Calculated properties

r2SCAN run on LuYCo4 (space group Immm), (101) surface finished: E_surf = 1.9 J m-2
r2SCAN run on alpha-NaVO2, (0001)-oriented surface finished: E_surf = 1.1 J m-2
r2SCAN run on Nb8Fe (space group Fmmm), (100)-oriented surface, non-spin-polarized finished: E_surf = 2.3 J m-2
r2SCAN run on SrPbLuTaO6 (space group P2_1), (001)-oriented surface finished: E_surf = 0.8 J m-2
r2SCAN run on AgBO2 (space group Cc), (100) surface finished: E_surf = 0.4 J m-2
r2SCAN run on Mg2Rh (space group I4/mmm), (001)-oriented surface, terminated by Mg over Rh finished: E_surf = 0.6 J m-2
r2SCAN run on Bi12GeO20 (space group I23), (211) surface finished: E_surf = 0.6 J m-2
r2SCAN run on bcc Ba, (211)-oriented surface, terminated by Ba over Ba finished: E_surf = 0.4 J m-2
optB86b-vdW run on SrPdSb (space group P-6m2), (11-20)-oriented surface, film thickness 11.3 Å (remark: doubtful: it includes the strain energy of another functional's geometry) finished: E_surf = 1.0 J m-2
EAM (force field) run on TaPt (space group Pmma), (001) surface, 14.9 Å film finished: E_surf = 2.3 J m-2
r2SCAN+rVV10 run on CuHg3Cd8Te12 (space group P1), (001)-oriented surface finished: E_surf = 0.4 J m-2
PET-OMat-S (machine-learned potential) run on Y2PdGa (space group P4/mmm), (110)-oriented surface, film thickness 7.4 Å finished: E_surf = 1.0 J m-2
r2SCAN+rVV10 run on La5Se4S4 (space group I-4), (101)-oriented surface finished: E_surf = 0.6 J m-2
r2SCAN run on Nd2NiPtO6 (space group P21/c), (100) surface finished: E_surf = 1.7 J m-2
r2SCAN run on Ta3Si2 (space group I-42m), (111)-oriented surface finished: E_surf = 2.2 J m-2
r2SCAN run on Heusler Cu2HfAl (space group Fm-3m), (110)-oriented surface finished: E_surf = 1.9 J m-2
r2SCAN run on MnCo3 (space group Immm), (017)-oriented surface finished: E_surf = 2.6 J m-2
r2SCAN+rVV10 run on SrAs2S4 (space group P1), (10-1)-oriented surface finished: E_surf = 0.3 J m-2
r2SCAN run on SnGe3 (space group P-4m2), (112)-oriented surface finished: E_surf = 0.9 J m-2
r2SCAN run on K3NaBe2F8 (space group P-3m1), (0001)-oriented surface, another termination (remark: may be polar) finished: E_surf = 1.2 J m-2
r2SCAN run on Cu2ZnSiSe3S (space group Pc), (011)-oriented surface finished: E_surf = 0.3 J m-2
r2SCAN run on NaLa5Mg4W4O24 (space group Cm), (110) surface finished: E_surf = 1.1 J m-2
r2SCAN run on Sc2IrIn (space group P4/mmm), (001)-oriented surface finished: E_surf = 1.4 J m-2
r2SCAN+rVV10 run on Ca4MgTe5 (space group R-3m), (0001)-oriented surface, terminated by half a plane of Mg over Te finished: E_surf = 0.6 J m-2